Calculated properties

According to r2SCAN+rVV10, Ba₆Ge₂Pb (P6̄2m, hexagonal) has a calculated E_g of 0.00 eV. At the DFT (LDA) level, a (112̄0)-oriented Ba₂OS surface (P3m1, trigonal) (6.9-Å-thick slab) shows a surface ionization potential of 4.04 eV. According to r2SCAN+rVV10, BrH₃I₂Sr₃ (Pmm2, orthorhombic) has a pressure dependence of the mean index of refraction d⟨n⟩/dP of 31.63 10⁻³ per GPa, a maximum stress-optic constant C of 14.18 per TPa, a maximum acousto-optic figure of merit M_2 for longitudinal waves of 64.2 10⁻¹⁵ s³/kg and a max. Brillouin FOM (n⁷p²/ρv) of 402.6 10⁻⁹ m² s/kg. At the WC level, CsAu3Te2 (P-3m1) shows a direction-averaged hole mass m_h (harmonic mean) of 0.965 m₀. At the r2SCAN, for the best-conducting or the mean polarisation level, tantalum tetratelluride (P4/mcc, tetragonal) shows a lowest plasmon energy for the most conductive or the average polarisation of 0.93 eV. At the r2SCAN+U level, FeAlAs2O8 (Pmmm) shows a density ρ of 5.30 g/cm^3 and an energy above the lowest-energy combination of other phases of 42 meV atom⁻¹. At the isotropic Eliashberg theory in PBEsol level, pyrite-type PtBi2 (Pa-3) shows a superconducting critical temperature T_c from the isotropic Eliashberg equations of 0.0 K. As measured, PtBi2 (Pa-3) has a superconducting temperature of 0.15 K (β). According to DFT (LDA), cubic Laves phase Pt₂Sr has a calculated E_g of 0.00 eV. Experiment gives Pt2Sr (Fd-3m) a band gap of 0 eV (C15, a metal, no gap). At the DFT (r2SCAN) level, BBe₃CuS₅ (C222₁, orthorhombic) shows a magnetization M of 0.00 Bohr magnetons per atom. According to HSE06+D3, NH4Hg2I3 (P-42m) has a V/N of 25.1 Å³ per atom. According to DFT-PBEsol, SiRuGe (P4/nmm) has a C33 of 359.3 GPa, a C44 of 60.20 GPa, a Drude ħω_p (rms average over x, y and z) of 3.426 eV, an intraband plasma frequency ω_p (E ∥ ab) of 3.086 eV, an intraband plasma frequency ω_p (E ∥ c) of 4.022 eV and a (ρλ)_avg over directions of 24.10 10⁻¹⁶ Ω m². According to DFT (r2SCAN), Zr4SnN2S (P-6m2) has a density ρ of 6.96 g/cm^3 and a DOS at E_F of 0.50 per eV per atom. According to DFT-PBE, NbPdSi (Pnma) has a minimum plasma energy ħω_p over all directions of 2.58 eV, a largest principal value of the plasma frequency tensor of 2.77 eV, a √⟨v_F²⟩ of 2.61 10⁵ m/s, a ρ × λ of 19.4 10⁻¹⁶ Ω m², a best-axis resistivity scaling figure of merit ρ_0 × λ of 18.0 10⁻¹⁶ Ω m² and a ρ × λ (worst-case axis) of 20.9 10⁻¹⁶ Ω m². At the r2SCAN+U level, Li3Fe2SnO6 (P-1) shows a V/N of 9.7 Å³ per atom. According to revPBE+D3, aluminum antimonide (uniaxial strain ∥ [110]: -1.5%) has an E_strained − E_unstrained of 1.722 meV atom⁻¹ and a σ (uniaxial, tension positive) of -1.249 GPa. According to DFT (r2SCAN), Ga₂Mg₂Zn (I4/mmm, tetragonal) has a bandwidth of hyperbolic dispersion of 0.00 eV, a chroma of 1, a lightness L* of 95, a red–green coordinate a* of -1, a b* (yellowness/blueness) of -1 and a smallest principal value of ħω_p of 6.74 eV.